First-principles data

| Compound | Space group | Theory | Unit cell volume (9 atoms) [Å³] |
|---|---|---|---|
| Sb₂S | P-3m1, #164 | r2SCAN+D4 | 248.9 |